DFT results

At the r2SCAN level, AlGeO₃ (space group #162) shows a total spin moment of 0.00 μB per formula unit.

At the PBE level, Ca₄Be₅B₂N₈ (space group #35) shows a total magnetic moment of 0.00 μB per formula unit.

According to PBEsol, HfTiCl₆ (space group #225) (remark: another spin order may be lower) has a total magnetic moment of 1.96 μB per formula unit.

At the r2SCAN level, Ba₄AcIn₂SnO₁₀ (space group #123) shows a net moment per formula unit of 0.00 μB.

At the r2SCAN+rVV10 level, HgPt₄Se₂S₃ (space group #15) shows a total magnetic moment of 0.00 μB/formula unit.

At the r2SCAN+D4 level, Cd₂TeBr₃ (space group #14) shows a total magnetic moment of 0.00 μB/formula unit.

At the r2SCAN level, MgPdBe₄ (space group #216) shows a total magnetic moment per formula unit of 0.00 μB.

At the r2SCAN+rVV10 level, KPuBr6 (space group R-3) shows a magnetic moment of 0.00 μB per formula unit.

According to r2SCAN, Ti2SiO6 (space group P2) has a total spin moment of 0.00 μB/formula unit.

According to mBEEF, FeMnS3 (space group P21/m) (remark: other calculations of this phase find no net moment) has a total magnetic moment of 3.79 μB/formula unit.

According to HISS, Ru₅Ni₃ (space group #229) (remark: another spin order may be lower) has a magnetic moment of 4.89 μB/formula unit.

According to PBE0, K₈Li₈Pb₇TiF₄₈ (space group #149) has a total magnetic moment per formula unit of 0.00 μB.

According to r2SCAN+rVV10, Tl₅S₂I (space group #140) has a net moment per formula unit of 0.00 μB.

According to r2SCAN+U, VO(OH) (vanadium oxyhydroxide) (space group #7) has a total spin moment of 0.00 μB/formula unit.

At the PBEsol level, Sr₂LuFeO₆ (space group #225) (remark: not the ground state) shows a magnetic moment of 3.0 μB per formula unit.

According to r2SCAN+rVV10, AgHg7As16 (space group P1) has a total spin moment of 0.00 μB per formula unit.